Calculated properties

1. YAgO3 (R-3c, rhombohedral): MACE-MPA-0 (machine-learned potential) lowest zone-centre optic mode frequency (negative when imaginary) -156.4 cm⁻¹
2. CaF2 (Fm-3m), O on F's site next to Y on Ca's site: HSE06 binding energy of the complex (> 0 is attractive) for Fermi energy at mid-gap 1.12 eV, binding energy of the complex (> 0 is attractive) for neutral defects 5.81 eV
3. kesterite AgCuZnSnSe4: r2SCAN+rVV10 bulk modulus B_0 62 GPa
4. Sc2PdB3C3Bi (P3, trigonal): r2SCAN E_form -0.45 eV/atom
5. KCuZrSe3 (Cmcm, orthorhombic), holes: HSE06 with spin–orbit coupling absolute Seebeck coefficient S(T = 900 K) at doping level N = 1e+18 cm⁻³ 465 uV/K, absolute Seebeck coefficient S(T = 900 K) at doping level N = 1e+19 cm⁻³ 393 uV/K, absolute Seebeck coefficient S(T = 900 K) at doping level N = 1e+20 cm⁻³ 204 uV/K, absolute Seebeck coefficient S(T = 900 K) at doping level N = 1e+21 cm⁻³ 74 uV/K
6. KLi2VCl6 (R-3): r2SCAN+U+rVV10 effective mass of electrons in the (001) plane 9.4 mₑ, electron effective mass m_e* along the c direction 25 mₑ
7. C12H8CoN8 (P-1): r2SCAN+rVV10 total magnetic moment per atom 0.00 Bohr magnetons per atom
8. a-B46C15N10H29 (at.%, 2.484 g/cm3): r2SCAN+rVV10 (remark: a learned potential made the glass; the glass is under strong stress; this method failed its lab check; its conductivities tend to be low) κ at 300 K in the Allen-Feldman model 1.59 W/m·K, thermal diffusivity coefficient at 300 K 0.639 mm²/s